Calculated properties

- ScInAlN3 in P-3m1: GGA-PBE volume of the conventional unit cell (12 atoms) 132.0 Å³
- K3H2F in P-3m1: HSE volume of the conventional unit cell (Z = 1) 128.5 Å³
- Ba2Mn2Cu5Ge2As2 in I4/mmm: r²SCAN conventional cell volume 537.2 Å³, number of atoms in the cell 26, volume per atom 20.66 Å³
- ZrSi2CGe2 in Imm2: r²SCAN cell volume V 232.0 Å³, number of atoms in the cell 12
- zinc blende AlP in F-43m: optPBE-vdW conventional cell volume 167.8 Å³, number of atoms in the cell 8
- thortveitite-type Mg2As2O7: r²SCAN volume of the unit cell 259.8 Å³, number of formula units Z 2, volume per atom 11.81 Å³
- Pb3WO6 in R3: r2SCAN+rVV10 conventional cell volume (hexagonal axes, 30 atoms) 460.2 Å³
- Cd4SSe2Te in R3m: r2SCAN+SOC unit-cell volume (hexagonal axes) 706.1 Å³, number of atoms in the cell 24
- NaCuCO3 in P21/m: r²SCAN volume of the unit cell (Z = 2) 137.0 Å³, volume per atom 11.42 Å³
- HgMnAl4Se8 in F-43m: GGA-PBE (remark: not the ground state) cell volume (56 atoms) 1297 Å³, volume per atom 23.16 Å³
- RaIrPdSe6 in P-6m2: PET-MAD-S 1.6 (machine-learned potential) (remark: doubtful: it relaxed to a cell whose proportions differ from the given one's by over 8%) unit cell volume 243.8 Å³, number of formula units Z 1
- La4SSe5 in Immm: GGA-PBEsol unit cell volume 605.8 Å³, number of atoms in the cell 20